CaPtInSn intermetallic (space group #36) by r2SCAN => d$_{NN}$(Pt–Sn) 2.75 Å, d$_{NN}$(Pt–In) 2.77 Å, d$_{NN}$(Ca–Pt) 3.04 Å
La$_6$Bi$_3$AsTe$_2$ (space group #12) by r2SCAN+rVV10 => occupied Bi 6p band center relative to the Fermi level -2.18 eV, occupation n_4s per As atom 1.5, occupied As 4s band center relative to the Fermi level -10.47 eV, occupation n_4p per As atom 3.8, occupied As 4p band center relative to the Fermi level -2.57 eV, occupation n_5s per Te atom 1.6
cubic CaO(100)/tetragonal BaTiO$_3$(110) by r2SCAN+rVV10 => shortest nearest-neighbour distance across the interface 2.28 Å
Ga$_3$SnCN$_3$ (space group #6) by r2SCAN (remark: doubtful: two programs disagree under PBEsol) => orientationally averaged refractive index in the long-wavelength limit 2.552